First-principles data

| Formula | Space group | Method | Remark | Magnetic moment per formula unit [μB] |
|---|---|---|---|---|
| Ba5CuC2O2 | C2/m | DFT-r2SCAN | the magnetic order is undecided | 0.00 |
| ThNiZnGe2 | I-4m2, no. 119 | DFT-r2SCAN | - | 0.00 |
| KLiZnS2 | I-4m2, no. 119 | DFT-r2SCAN | - | 0.00 |
| Fe7Co | I4/mmm, no. 139 | MS0 | - | 19.28 |
| NbO2 | P2_1/c, no. 14 | DFT-HSE06 | - | 0.00 |
| AgSi23O48 | P1 | DFT-r2SCAN | the magnetic order is undecided | 3.00 |
| Co2NiMgN | P4/mmm, no. 123 | DFT (LDA) | another spin order may be lower | 1.32 |
| Ba2Mg4CoPt | Pm | DFT-PBEsol | - | 0.20 |
| cubic In2O3 | - | r2SCAN+rVV10 | - | 0.00 |
| BeB2C2 | Pbcn, no. 60 | DFT-r2SCAN | - | 0.00 |
| TaVC2 | P-6m2 | AM05 | - | 0.00 |
| PrAuSb2 | P4/nmm, no. 129 | r2SCAN+rVV10 | 4f moments left out | 0.00 |
| TlHF2 | I4/mcm, no. 140 | r2SCAN+rVV10 | - | 0.00 |
| Sr6NiZn3 | C2/m, no. 12 | DFT-r2SCAN | - | 0.00 |
| Fe6GaAl5 | Cmmm, no. 65 | DFT-r2SCAN | - | 0.00 |
| Rb2HfO3 | Cmcm | DFT-r2SCAN | - | 0.00 |
| CsKRuF6 | Cm, no. 8 | DFT-r2SCAN | - | 0.00 |
| Al4C2SeS | I-4, no. 82 | DFT-r2SCAN | - | 0.00 |
| Mn4Pd5 | I4/mmm, no. 139 | DFT-HSE06 | not the ground state | 18.73 |
| Zn2MnWO6 | P2_1/c, no. 14 | DFT-PBEsol | other calculations of this phase find no net moment | 5.0 |
| MnRhSb | F-43m | r2SCAN+rVV10 | the magnetic order is undecided | 3.7 |
| Co16Al15B | Fm-3m, no. 225 | DFT-r2SCAN | - | 0.00 |
| Hf2TiVN4 | Cmmm, no. 65 | DFT (LDA) | another spin order may be lower | 0.69 |
| ZrTi2O | Cc, no. 9 | DFT-r2SCAN | - | 0.00 |
| Mg2CdSb2 | P-4m2 | r2SCANh | - | 0.00 |
| CsCl-type FeSi | - | DFT-PBE | - | 0.00 |
| rhombohedral YOCl | - | DFT-r2SCAN | - | 0.00 |
| HoSb | Fm-3m | DFT-r2SCAN | other calculations of this phase find no net moment | 3.95 |
| RbSmTe2 | R-3m, no. 166 | DFT-PBEsol | 4f moments left out | 0.00 |
| BaCdSn | P-62m | DFT-r2SCAN | - | 0.00 |
| Fe2AgCo | Cmmm, no. 65 | DFT (LDA) | another spin order may be lower | 6.78 |
| Fe2CoIr6 | P-31m, no. 162 | optB86b-vdW | another spin order may be lower | 6.45 |